## Sr2GaNbO6 (I4/m), Ga on Sr's site, in the growth that favours it most
r2SCAN with HSE06 band edges results
charge-state 0 formation energy (EF at the VB maximum): 2.58 eV
charge-state -1 formation energy (EF at the VB maximum): 5.36 eV

## Al2Se3 (Cc), Al-site Ti, 4a site at x = 0.03, y = 0.25, z = 0.5, growth conditions giving the lowest defect formation energy
r2SCAN+rVV10 with HSE06 band edges results
charge-state +1 formation energy (EF at the VB maximum): 0.10 eV
charge-state 0 formation energy (EF at the VB maximum): 1.18 eV
charge-state -1 formation energy (EF at the VB maximum): 3.35 eV
charge-state -2 formation energy (EF at the VB maximum): 6.37 eV
charge-state -3 formation energy (EF at the VB maximum): 9.60 eV

## MgCdSe2 (P3m1), Mg-on-Cd antisite, under the most favorable growth conditions for the defect
r2SCAN+rVV10 with HSE06 band edges results
charge-state +2 formation energy (EF at the VB maximum): 0.88 eV
charge-state 0 formation energy (EF at the VB maximum): -0.01 eV

## Li2ScIO6 (R3), vacant Sc site, host decomposition products as atomic reservoirs
r2SCAN with HSE06 band edges results
charge-state +1 formation energy (EF at the VB maximum): 2.90 eV
charge-state 0 formation energy (EF at the VB maximum): 4.70 eV
charge-state -2 formation energy (EF at the VB maximum): 7.57 eV
charge-state -3 formation energy (EF at the VB maximum): 9.35 eV

## RuMo2Se4 (P-1), H at an interstitial site, under the most favorable growth conditions for the defect
r2SCAN with HSE06 band edges results
charge-state +1 formation energy (EF at the VB maximum): 1.06 eV
charge-state 0 formation energy (EF at the VB maximum): 1.88 eV
charge-state -1 formation energy (EF at the VB maximum): 3.08 eV

## KSi2P3 (C2/c), interstitial Si, in the growth that favours it most
r2SCAN with HSE06 band edges results
charge-state +2 formation energy (EF at the VB maximum): 0.77 eV
charge-state +1 formation energy (EF at the VB maximum): 1.89 eV
charge-state 0 formation energy (EF at the VB maximum): 3.17 eV

## wurtzite AlN (P63mc), Pt at an interstitial site, under the most favorable growth conditions for the defect
r2SCAN with HSE06 band edges results
remark: further charges may be stable
charge-state -2 formation energy (EF at the VB maximum): 18.52 eV
charge-state -3 formation energy (EF at the VB maximum): 24.72 eV
charge-state -4 formation energy (EF at the VB maximum): 30.50 eV

## B1 BaSe, Se-site As, under the most favorable growth conditions for the defect
r2SCAN+rVV10 with HSE06 band edges results
charge-state +3 formation energy (EF at the VB maximum): -0.06 eV
charge-state +2 formation energy (EF at the VB maximum): 0.88 eV
charge-state +1 formation energy (EF at the VB maximum): 0.43 eV
charge-state 0 formation energy (EF at the VB maximum): 0.97 eV
charge-state -1 formation energy (EF at the VB maximum): 2.35 eV

## LiMg2InSe4 (Pmn21), Mg on In's site, in the growth that favours it most
r2SCAN+rVV10 with HSE06 band edges results
remark: further charges may be stable
charge-state +1 formation energy (EF at the VB maximum): 1.35 eV
charge-state 0 formation energy (EF at the VB maximum): 1.09 eV
charge-state -1 formation energy (EF at the VB maximum): 1.92 eV

## kesterite-type Cu2ZnGeTe4, Cu-site Mg, Wyckoff 2c, x = 0, y = 0.5, z = 0.25, in the chemical potential limit that most favors the defect
r2SCAN+rVV10 with HSE06 band edges results
remark: further charges may be stable
charge-state +1 formation energy (EF at the VB maximum): 0.32 eV
charge-state 0 formation energy (EF at the VB maximum): 0.85 eV

## K2Pb(OH)6 (R-3), Pb on K's site, in equilibrium with the phases into which the crystal would decompose
r2SCAN with HSE06 band edges results
remark: further charges may be stable
charge-state +1 formation energy (EF at the VB maximum): -2.15 eV

## Ca4PdN2 (Cmcm), interstitial H, in the growth that favours it most
r2SCAN with HSE06 band edges results
remark: further charges may be stable
charge-state +1 formation energy (EF at the VB maximum): -0.23 eV
charge-state -1 formation energy (EF at the VB maximum): 1.58 eV

## Pd3P2S8 (P-3m1), Pd vacancy, in the growth that favours it most
r2SCAN+rVV10 with HSE06 band edges results
charge-state -1 formation energy (EF at the VB maximum): 2.58 eV
charge-state -2 formation energy (EF at the VB maximum): 4.39 eV

## Mg2ZnTe3 (Cc), Zn on Te's site, site 4a at 0.38 0.08 0.14, in the growth that favours it most
r2SCAN+rVV10 with HSE06 band edges results
charge-state +2 formation energy (EF at the VB maximum): 0.67 eV
charge-state +1 formation energy (EF at the VB maximum): 1.73 eV
charge-state 0 formation energy (EF at the VB maximum): 2.96 eV
charge-state -1 formation energy (EF at the VB maximum): 5.02 eV
charge-state -2 formation energy (EF at the VB maximum): 7.66 eV
charge-state -3 formation energy (EF at the VB maximum): 11.15 eV

## chalcopyrite ZnGeAs2 (I-42d), V on Zn's site, in the growth that favours it most
r2SCAN with HSE06 band edges results
charge-state +1 formation energy (EF at the VB maximum): 0.76 eV
charge-state 0 formation energy (EF at the VB maximum): 1.38 eV
charge-state -1 formation energy (EF at the VB maximum): 2.65 eV
charge-state -2 formation energy (EF at the VB maximum): 4.28 eV

## Cd4Te3Se (P-43m), Se vacancy, in the growth that favours it most
r2SCAN+rVV10 with HSE06 band edges results
remark: further charges may be stable
charge-state +2 formation energy (EF at the VB maximum): -0.09 eV
charge-state 0 formation energy (EF at the VB maximum): 1.67 eV